Computed values

| Crystal | Symmetry | Case | Theory | Remark | Result |
|---|---|---|---|---|---|
| HgIn4P4S | R3m | Ni on In's site, site 3a at 0 0 0.4 | r2SCAN+rVV10 with HSE06 band edges | - | emission width at 300 K (electron capture at charge 0) 0.27 eV |
| Pd$_3$Se$_2$ (palladium selenide) | R32 | - | r²SCAN | - | mean on site force constant (Pd) 123 N/m; mean on site force constant (Se) 125 N/m |
| V-Mo compound VMo | Pm$\bar{3}$m | 1 + 1 superlattice | PET-OMAD-S (machine-learned potential) | - | energy of formation -0.13 eV per atom |
| La-Ir-Pd-Sn compound La$_2$Ir$_3$PdSn$_4$ | P$\bar{4}$m2 | - | r²SCAN | - | electrons per atom (filled shells, La 5d) 2.0; band centre from the Fermi level (filled shells, La 5d) -2.39 eV; electrons per atom (filled shells, La 4f) 0.2; band centre from the Fermi level (filled shells, La 4f) -1.68 eV; electrons per atom (filled shells, Ir 5d) 8.2; band centre from the Fermi level (filled shells, Ir 5d) -2.47 eV |
| Pd$_4$S(001)/Sr$_2$ZnN$_2$(110) | - | - | r2SCAN+rVV10 | this method failed a lab check: work of separation | work of separation 1.96 J/m² |
| GdPtAs (gadolinium platinum arsenide) | P6$_3$/mmc | - | r²SCAN | - | shear modulus 47.8 GPa; Young's modulus 126 GPa; Poisson ratio 0.32; density 11.5 g/cm³; hydrostatic bulk modulus 112 GPa; universal anisotropy index 0.33 |
| MgIrP | P-62m | As substituting for P (next to 3 Ir and 6 Mg), 11.1% As | r²SCAN | - | lattice constant a 6.394 Å; lattice constant c 3.744 Å; mean distance from the doped site to its 9 nearest neighbours 2.655 Å; change in volume per atom 1.089 % |
| RbAg$_2$PO$_4$ | I$\bar{4}$2m | - | r2SCAN + SOC | - | r2SCAN gap with the coupling 1.48 eV |